Task: estimate the r2SCAN result for SrNiPdAs<sub>2</sub> (P4/nmm).
Answer: n(Ni 3d) per atom summed over filled states 9.0, nickel 3d band centre (filled states only, Fermi level at zero) -1.75 eV, n(Pd 4d) per atom summed over filled states 9.3, palladium 4d band centre (filled states only, Fermi level at zero) -3.57 eV, n(As 4s) per atom summed over filled states 1.7 and arsenic 4s band centre (filled states only, Fermi level at zero) -11.43 eV

Task: estimate the PET-MAD-S 1.6 (machine-learned potential) result for the (001) surface of ScPtIn<sub>2</sub> (Cmcm) (11.4 Å slab).
Answer: specific surface energy 1.18 J m-2

Task: estimate the r2SCAN+rVV10 result for RhI<sub>2</sub>Cl (C2/m).
Answer: effective mass of electrons in the layer plane 1.2 m0, m*<sub>DOS</sub> (electrons) 1.7 m0, conduction band effective density of states N<sub>c</sub> at room temperature 5.8e+19 cm⁻³, energy difference between the first and second conduction bands 0.18 eV, m<sub>h</sub> 2.2 m0 and in-plane hole effective mass 2.0 m0

Q: What does r2SCAN+rVV10 give for Cm ScAl3N4(010) on P63/mmc Ru(10-11) (remark: this method missed its lab check)?
A: The static ε<sub>zz</sub> of the film (z along the normal) is 9.17.

Task: estimate the r2SCAN result for Ba<sub>2</sub>CoPtN (P4/mmm).
Answer: electric field gradient V<sub>zz</sub> at Ba 21.5 ×10²¹ V/m², asymmetry parameter of the electric field gradient at Ba 0.98, size of the Ba NMR quadrupolar coupling C<sub>Q</sub> 123 MHz, highest ν<sub>NQR</sub>(Ba) 70.4 MHz, electric field gradient V<sub>zz</sub> at Co -2.04 ×10²¹ V/m² and asymmetry parameter of the electric field gradient at Co 0.00

Q: What does r2SCAN give for Ta2Ni21B6 (Fm-3m)?
A: The shear modulus is 101 GPa, the Young's modulus E is 268 GPa, the Poisson ratio is 0.33, the mass density is 9.73 g/cm³, the bulk modulus B is 262 GPa and the universal anisotropy index A^U is 0.00.

Q: What does r2SCAN give for Ca<sub>2</sub>Pt<sub>3</sub>Sn (R-3m)?
A: The incompressibility is 121 GPa.

Task: estimate the r2SCAN result for Nb<sub>2</sub>SnC (C2/m).
Answer: mean imaginary part of the interband dielectric function from 800 to 2500 nm 34

Q: What does r2SCAN give for VCoRhCu (F-43m)?
A: The bare plasma frequency ω<sub>pl</sub> is 3.18 eV, the √⟨v_F²⟩ is 3.38 ×10⁵ m/s and the λ × ρ<sub>0</sub> is 17.5 ×10⁻¹⁶ Ω m².

Q: What does HSE06 give for NpOBr (R-3m)?
A: The calculated bandgap energy is 2.23 eV.

Q: What does r2SCAN give for Pd8CuIn2 (C2/m)?
A: The size of the In NMR quadrupolar coupling C<sub>Q</sub> is 91.9 MHz and the highest ν<sub>NQR</sub>(In) is 15.0 MHz.

Task: estimate the r2SCAN result for Pt2AuTe3 (P-3m1).
Answer: bandgap calculated with spin–orbit coupling (SOC) 0.00 eV